Computed values

According to r2SCAN+rVV10, Pnma PbBi2S4(001) on Pm-3m BaSnO3(110) has a work of separation (WoS) of 1.16 J/m^2 and a shortest nearest-neighbor distance across the interface of 2.19 Å.
At the r2SCAN+rVV10 level, a trigonal La₂O₂S(0001)/trigonal HfS₂(0001) stack shows a work of separation (WoS) of 0.364 J/m^2, a shortest nearest-neighbor distance across the interface of 3.08 Å and an interfacial dipole of -0.268 eV.
According to r2SCAN+rVV10, a trigonal Ti₆O(10-10)/orthorhombic CrSBr(001) stack (remark: this method failed a lab check: work of separation) has a work of separation (WoS) of 1.19 J/m^2.
At the r2SCAN+rVV10 level, a hexagonal GaN(11-20)/tetragonal SeO₂(100) stack shows a work of separation (WoS) of 0.687 J/m^2, a shortest nearest-neighbor distance across the interface of 1.83 Å and an interfacial dipole of -0.120 eV.
At the r2SCAN+rVV10 level, a film of Al(001) on Al-ended AlB₂(10−14) shows an interfacial cleavage energy of 1.97 J/m^2, a work of adhesion (capped at twice the metal surface energy) of 1.97 J/m^2, a Young's contact angle of 50 degrees and an interfacial separation of 1.63 Å.
At the r2SCAN+rVV10 level, Pm-3m BaNbO3(100) on Fm-3m Cu(100), fit 2 shows a work of separation (WoS) of 1.55 J/m^2, a shortest nearest-neighbor distance across the interface of 2.16 Å and a Φ(BaNbO₃) − Φ(Cu) of -2.20 eV.
According to r2SCAN+rVV10, a trigonal AlAsO₄(01-12)/rhombohedral Al₂O₃(01-12) stack has a work of separation (WoS) of 1.86 J/m^2 and a shortest nearest-neighbor distance across the interface of 1.76 Å.
According to r2SCAN+rVV10, a trigonal BaMg₂Sb₂(10-11)/cubic Ca₃PN(100) stack has a work of separation (WoS) of 1.05 J/m^2, a shortest nearest-neighbor distance across the interface of 2.01 Å and an interfacial dipole of 0.81 eV.
According to r2SCAN+rVV10, a cubic PdSb₂(100)/tetragonal LaOCl(001) stack (remark: this method failed a lab check: work of separation) has a work of separation (WoS) of 0.24 J/m^2.
According to r2SCAN+rVV10, an orthorhombic W₂C(101)/InSe(0001) (P6₃/mmc) stack (remark: this method failed a lab check: work of separation) has a work of separation (WoS) of 1.70 J/m^2.
According to r2SCAN+rVV10, Ia-3 Ho2O3(110) on F-43m BN(110) has a work of separation (WoS) of 1.87 J/m^2, a shortest nearest-neighbor distance across the interface of 1.48 Å and an interfacial dipole of -3.03 eV.
According to r2SCAN+rVV10, a hexagonal TaB₂(10-11)/monoclinic Gd₃BiO₃(001) stack (remark: this method failed a lab check: work of separation) has a work of separation (WoS) of 1.23 J/m^2.
At the r2SCAN+rVV10 level, a tetragonal Hf₃Si₂(100)/tetragonal MgF₂(110) stack (remark: this method failed a lab check: work of separation) shows a work of separation (WoS) of 0.817 J/m^2.
At the r2SCAN+rVV10 level, a film of Mo(110) on BaO(001) (remark: this method failed a lab check: a work of adhesion's change between two substrates) shows an interfacial cleavage energy of 1.23 J/m^2, a work of adhesion (capped at twice the metal surface energy) of 1.23 J/m^2 and a Young's contact angle of 130 degrees.
According to r2SCAN+rVV10, a film of Pt₃Sn(111) on β-gallia-structured Ga₂O₃(100) (remark: this method failed a lab check: a work of adhesion's change between two substrates) has an interfacial cleavage energy of 0.75 J/m^2, a work of adhesion (capped at twice the metal surface energy) of 0.75 J/m^2 and a Young's contact angle of 124 degrees.
At the r2SCAN+rVV10 level, a monoclinic CaGa₄O₇(100)/tetragonal FeF₂(101) stack shows a work of separation (WoS) of 1.45 J/m^2, a shortest nearest-neighbor distance across the interface of 1.91 Å and an interfacial dipole of 0.10 eV.